- Cd4Se3Te (P4/mmm): LDA cell volume V 185.2 Å³, number of formula units Z 1, volume per atom 23.15 Å³
- Sn2PbSiGe4 (Pm): PBEsol unit cell volume 217.8 Å³, number of atoms in the cell 8